Computed values

PBE gives Bi₂CTe [Cm] a unit-cell volume of 205.8 Å³ and a number of formula units Z of 2. r2SCAN gives Na₂ZnGeS₄ [I4̄] a unit-cell volume of 363.2 Å³ and a number of formula units Z of 2.